Computed values

r²SCAN run on Li4O(O2) [C2/m] finished: cell volume V (84 atoms) = 709.0 Å³